## K2TiF6 (potassium fluorotitanate) (space group P6_3mc)
r2SCAN meta-GGA results
remark: signs depend on the cell's orientation
Pockels tensor component r13 (electronic part): -0.06 pm/V
Pockels tensor component r51 (electronic part): -0.07 pm/V
Pockels tensor component r33 (electronic part): 0.00 pm/V

## Ag2 La2 O2 S1 Se1 (space group P4mm)
r2SCAN meta-GGA results
remark: signs depend on the cell's orientation
Pockels tensor component r33 (electronic part): 0.21 pm/V
Pockels tensor component r51 (electronic part): -0.17 pm/V
Pockels tensor component r13 (electronic part): -0.16 pm/V